First-principles data

DFT-r2SCAN gives Pt7Ge2Si2 [P3m1] a unit cell volume of 181.5 Å³, a number of formula units Z of 1 and a volume per atom of 16.50 Å³.
DFT-r2SCAN predicts that WCu5 [C2/m] has a conventional cell volume of 147.9 Å³ and a number of atoms in the cell of 12.
vdW-DF-cx predicts that AuCu3-type TmPt3 has a unit-cell volume (4 atoms) of 65.92 Å³.
DFT-HSE06 gives CsYS2 [R3m] a cell volume V (hexagonal axes, 12 atoms) of 349.9 Å³.
optB86b-vdW gives Ni5GeAs [P4/mmm] a unit-cell volume (7 atoms) of 84.79 Å³ and a volume per atom of 12.11 Å³.
DFT-r2SCAN predicts that Cs2SnHgCl6 [R-3] has a conventional cell volume (hexagonal axes, 30 atoms) of 962.6 Å³.
DFT-r2SCAN gives NaCuMnS2 [P2_1/m] a cell volume V (10 atoms) of 181.8 Å³.
DFT-r2SCAN predicts that CmNi2GeP [I4mm] has a cell volume V of 152.8 Å³ and a number of atoms in the cell of 10.
revTPSS predicts that hexagonal niobium disilicide has a volume of the unit cell (Z = 3) of 129.5 Å³.
PET-OMAD-S (machine-learned potential) gives tungsten triselenide (WSe3) [P6/mmm] a volume of the unit cell of 377.4 Å³ and a number of atoms in the cell of 12.
r²SCAN+U gives NiFe2F6 [Cmmm] a unit cell volume (36 atoms) of 427.7 Å³ and a volume per atom of 11.88 Å³.
PET-OMAD-S (machine-learned potential) gives BaLaBi [Imm2] a unit cell volume (Z = 4) of 452.6 Å³.
DFT-PBEsol gives Fe8Sn [I4/mmm] a volume of the conventional unit cell (18 atoms) of 201.7 Å³.
DFT-r2SCAN gives CuAl2-type iron digermanide (remark: doubtful) a cell volume V of 172.0 Å³ and a number of formula units Z of 4.
r²SCAN+rVV10 predicts that NaMgInCl6 [P-31c] has a unit cell volume of 431.6 Å³ and a number of formula units Z of 2.
r²SCAN+rVV10 predicts that Rb2MnAlSe4 [Fddd] has a cell volume V (Z = 8) of 1943 Å³.
PET-OMAD-S (machine-learned potential) predicts that InAl3BN5 [R3m] has a cell volume V (hexagonal axes) of 314.9 Å³ and a number of atoms in the cell of 30.
DFT-r2SCAN gives MgInZr8Ag2 [I4/mmm] a unit-cell volume of 528.7 Å³, a number of atoms in the cell of 24 and a volume per atom of 22.03 Å³.
PET-OMAD-S (machine-learned potential) predicts that Zr3RuZn2 [P4/mmm] has a conventional cell volume (6 atoms) of 105.2 Å³ and a volume per atom of 17.54 Å³.
DFT-r2SCAN gives Sc4RhPd2Ga [R-3m] a cell volume (hexagonal axes) of 427.4 Å³ and a number of atoms in the cell of 24.
HSEsol predicts that KAgTe [P-6m2] has a cell volume of 94.74 Å³ and a number of formula units Z of 1.
MACE-MPA-0 (machine-learned potential) predicts that BaSi [Cmcm] has a unit cell volume of 252.9 Å³ and a number of formula units Z of 4.
DFT-r2SCAN gives Ni3In [P63/mmc] a unit cell volume (Z = 2) of 101.3 Å³ and a volume per atom of 12.67 Å³.
DFT-PBEsol gives BaRh2Si [R-3m] a conventional cell volume (hexagonal axes) of 247.5 Å³, a number of atoms in the cell of 12 and a volume per atom of 20.62 Å³.
PET-MAD-S 1.6+D3(BJ) (machine-learned potential) predicts that wurtzite aluminium arsenide [P6_3mc] has a conventional cell volume (4 atoms) of 90.46 Å³.
r²SCAN+rVV10 gives RbCu2NbTe4 [Ama2] a unit cell volume of 986.9 Å³ and a number of formula units Z of 4.
SevenNet-0+D3(BJ) (machine-learned potential) predicts that ZnTlGaO4 [R3m] has a cell volume V (hexagonal axes) of 263.9 Å³, a number of formula units Z of 3 and a volume per atom of 12.57 Å³.
SevenNet-0 (machine-learned potential) predicts that CuSnO3 [R-3] has a volume of the conventional unit cell (hexagonal axes) of 349.6 Å³, a number of atoms in the cell of 30 and a volume per atom of 11.65 Å³.
AM05 gives TaTiSi2P2 [P4mm] a unit cell volume (6 atoms) of 86.84 Å³ and a volume per atom of 14.47 Å³.
DFT-PBE gives face-centered cubic cobalt metal a conventional cell volume (4 atoms) of 43.84 Å³.
r²SCAN+rVV10 predicts that CsCuCdTe2 [I-4m2] has a unit cell volume (Z = 2) of 313.6 Å³ and a volume per atom of 31.36 Å³.
DFT-HSE06 predicts that La3Ni2S6 [I4/mmm] has a unit cell volume of 483.9 Å³, a number of formula units Z of 2 and a volume per atom of 21.99 Å³.